According to DFT (r2SCAN), Ca3Rh4Ge4 in I-43m, no. 217 has a principal component of the electric field gradient at the calcium site of -6.22 ×10²¹ V/m², an EFG asymmetry (Ca) of 0.00, a modulus of the calcium nuclear quadrupole coupling e²Qq/h of 6.13 MHz, a highest nuclear quadrupole resonance frequency of calcium of 1.31 MHz, a principal component of the electric field gradient at the rhodium site of -2.52 ×10²¹ V/m² and an EFG asymmetry (Rh) of 0.00.

At the DFT (r2SCAN) level, UScPt6 in P4/mmm shows a principal component of the electric field gradient at the scandium site of -0.11 ×10²¹ V/m², a modulus of the scandium nuclear quadrupole coupling e²Qq/h of 0.597 MHz and a highest nuclear quadrupole resonance frequency of scandium of 0.125 MHz.